Simulation summary

[r2SCAN] Zr2Co2Ga intermetallic [Immm]: Zr magnetic moment = -0.11 μ_B, Co magnetic moment = 1.03 μ_B